Within LDA, sodium iridate (space group C2/m) is found to have a cell volume V (Z = 4) of 258.7 Å³. Within r2SCAN, Y5Pb3 (space group P6_3/mcm) is found to have a cell volume V (Z = 2) of 470.7 Å³. Within PBEsol, scandium monotelluride (space group F-43m) is found to have a cell volume V (8 atoms) of 267.7 Å³. Sc2Mn3Si (space group C2) was studied in r2SCAN, where its cell volume V (Z = 2) equals 197.3 Å³. Ga3PAs2 (space group I-4m2) was studied in r2SCAN, where its cell volume V (Z = 2) equals 262.5 Å³. SrCu2Si2 (space group I4/mmm) was studied in r2SCAN, where its cell volume V equals 172.5 Å³ and its number of formula units Z equals 2. Within HSE06, Ti7GeO16 (space group Pmmm) is found to have a cell volume V of 244.3 Å³, a number of formula units Z of 1 and a volume per atom of 10.18 Å³. Within r²SCAN0, B1 zirconium(IV) carbide is found to have a cell volume V of 103.7 Å³ and a number of formula units Z of 4. LaLuCO (space group R3m) was studied in MACE-MPA-0 (machine-learned potential), where its cell volume V (hexagonal axes, Z = 3) equals 197.0 Å³. CsRbNaPO4 (space group P2_13) was studied in r2SCAN, where its cell volume V (Z = 4) equals 570.2 Å³. NbZrCN (space group P4/mmm) was studied in PBEsol, where its cell volume V equals 45.66 Å³, its number of formula units Z equals 1 and its volume per atom equals 11.41 Å³. Within MACE-MPA-0+D3(BJ) (machine-learned potential), tetrachlorotitanium (space group P2/c) is found to have a cell volume V of 261.3 Å³ and a number of formula units Z of 2. BaMn2OTe2 (space group Imm2) was studied in r2SCAN, where its cell volume V equals 336.8 Å³ and its number of atoms in the cell equals 12. Within r²SCAN+rVV10, Ca2RuCl6 (space group C2/m) is found to have a cell volume V (18 atoms) of 438.5 Å³. Ga5P2As3 (space group Imm2) was studied in r2SCAN, where its cell volume V equals 433.9 Å³ and its number of formula units Z equals 2. Within PET-OMAD-S (machine-learned potential), ScPt2 (space group Fd-3m) is found to have a cell volume V of 408.7 Å³, a number of atoms in the cell of 24 and a volume per atom of 17.03 Å³. Co3Ga2Ge2 (space group R3m) was studied in r2SCAN, where its cell volume V (hexagonal axes) equals 267.8 Å³ and its number of atoms in the cell equals 21. Within SevenNet-0 (machine-learned potential), Ba3Sr3Pb2SO (space group I-42m) is found to have a cell volume V (Z = 4) of 1382 Å³ and a volume per atom of 34.54 Å³. Within PBEsol, CoRu5Sn6 (space group C2/m) is found to have a cell volume V (24 atoms) of 453.9 Å³. Within PBE, Sm3VBi5 (space group P6_3/mcm) is found to have a cell volume V (Z = 2) of 513.4 Å³. tungstenite (tungsten(IV) sulfide) (space group P6_3/mmc) was studied in GFN1-xTB (tight binding) (remark: doubtful: it relaxed to a cell whose proportions differ from the given one's by over 8%), where its cell volume V (6 atoms) equals 102.5 Å³. SrZn11Al (space group C2/m) was studied in r2SCAN, where its cell volume V (Z = 2) equals 416.3 Å³. Within rev-vdW-DF2, Sn3PtS2Se6 (space group P2/m) is found to have a cell volume V (12 atoms) of 291.1 Å³. Within PBEsol, TlCdCrBr6 (space group P312) is found to have a cell volume V (9 atoms) of 284.1 Å³. PtCu (space group Amm2) was studied in MEAM (force field), where its cell volume V (Z = 2) equals 57.54 Å³ and its volume per atom equals 14.39 Å³. TiCu2 (space group P63/mmc) was studied in PET-OMat-S (machine-learned potential), where its cell volume V (12 atoms) equals 164.3 Å³ and its volume per atom equals 13.69 Å³. Within r²SCAN+SOC, Ga3SbNAs3 (space group Pmm2) is found to have a cell volume V of 171.6 Å³ and a number of atoms in the cell of 8. Within r2SCAN, NbVSi (space group P4/nmm) is found to have a cell volume V (6 atoms) of 88.04 Å³. BaCaPd2 (space group R-3m) was studied in r2SCAN, where its cell volume V (hexagonal axes) equals 334.2 Å³ and its number of formula units Z equals 3. InGa6As5Sb2 (space group Imm2) was studied in r²SCAN+rVV10+SOC, where its cell volume V (Z = 2) equals 697.1 Å³ and its volume per atom equals 24.90 Å³. Within rev-vdW-DF2, Al2TeSe (space group R3m) is found to have a cell volume V (hexagonal axes) of 341.3 Å³, a number of atoms in the cell of 12 and a volume per atom of 28.44 Å³. Within SevenNet-l3i5 (machine-learned potential), BaSrZr2O6 (space group Fm-3m) is found to have a cell volume V of 604.1 Å³, a number of formula units Z of 4 and a volume per atom of 15.10 Å³.